First-principles data

Task: estimate the r²SCAN result for Cu2 Hg1 S4 Si1 (I-42m).
Answer: cell volume V (16 atoms) 307.3 Å³